Calculated properties

When Ba3IrO6 in P4/mnc is calculated with r2SCAN shifted to the HSE06 gap, the ordinary refractive index at 589 nm is 2.61 and the real part of the refractive index for E ∥ c at 589 nm is 2.50.
When tetragonal ordered K2Hg0.75Cd0.25Te in P4mm, #99 (no spin) is calculated with r2SCAN+rVV10, the formation energy is -0.86 eV per atom.
We ran r2SCAN+rVV10 on Pt(111) on Ta-ended Ta2N(10−11) (ε-Fe2N structure) (remark: this method failed its lab check) and found that its work of separation is 5.58 J/m2, its work of adhesion (lesser of the work of separation and twice the metal surface energy) is 4.20 J/m2 and its contact angle θ is 0 °.
When amorphous Hf0.59Zr0.41OxNy (N/(N+O) = 0.27) is calculated with r2SCAN+rVV10 (remark: a learned potential made the glass), the density ρ is 8.07 g/cm3.
We ran r2SCAN+rVV10 on monoclinic PdInTiTe3 (palladium indium titanium telluride) in P2_1/m, #11 and found that its mean ε2 over 800–2500 nm (interband only, no Drude term) is 16.
We ran DFT-HSE06 on a P-on-In antisite defect adjacent to an In vacancy (P_In–V_In) in zinc-blende InP in F-43m, #216 (remark: P_In–v_In can rearrange into a lower defect; v_In can rearrange into a lower defect) and found that its pairing energy for P_In[2+] + V_In[2−] -> (P_In–V_In)[0] (positive means attraction) is 1.47 eV and its pairing energy for P_In[2+] + V_In[3−] -> (P_In–V_In)[−] (positive means attraction) is 1.88 eV.
We ran r2SCAN shifted to the HSE06 gap on monoclinic Dy3Si2O6Cl5 in C2/m, #12 and found that its n (λ = 589 nm, E at 6° to a) is 1.73, its refractive index at 589 nm approximately along c* is 1.74 and its index of refraction along b at a wavelength of 589 nm is 1.79.
We ran r2SCAN+rVV10, quasi-harmonic to first order on ScHg2Sn in P4/mmm and found that its direction-averaged linear expansion coefficient αL(300 K) computed with the r2SCAN functional is 21.8 ppm/K, its average Grüneisen parameter at 300 K (r2SCAN) is 2.60 and its thermal pressure coefficient αK_T at 300 K calculated with r²SCAN is 4.88 MPa/K.